{"formula": "CdSnCu₂O₄", "sg": "Pmm2", "xc": "DFT (r2SCAN)", "calculated band gap [eV]": 0.00}
{"formula": "Cu2NiSi", "sg": "P4/mmm", "xc": "hybrid DFT (HSE06)", "calculated band gap [eV]": 0.00}